Within r2SCAN, TlV$_{2}$O$_{6}$ in No. 12 is found to have a closest V–O contact distance of 1.62 angstrom and a closest Tl–O contact distance of 2.40 angstrom.
phi-Mn$_{3}$Al$_{10}$ was studied in r2SCAN, where its DOS within ~0.4 eV of E$_{F}$ equals 0.386 states/eV per atom, its near-E$_{F}$ spin polarization equals -14.18 % and its largest local magnetic moment (spin contribution) equals 2.086 Bohr magnetons.
Within r2SCAN, MgZnSi$_{2}$P$_{4}$ in No. 82 (calculated at 300 K) is found to have a 100 × F$_{cubic}$/F$_{harmonic}$ at classical thermal displacements of 16, a percentage contribution of four-phonon processes to the scattering of heat-carrying phonons of 6 and a wave-like tunneling share of κ$_{L}$ in percent of 1.
A neutral Ba-site vacancy ($\mathrm{V_{Ba}}$) (next to 9 Ba, 2 In and 2 Mg) in Ba$_{6}$Mg$_{2}$In in No. 69 (supercell size: 27 atoms) was studied in PBEsol, where its DOS within ~0.4 eV of E$_{F}$ equals 1.139 states/eV per atom.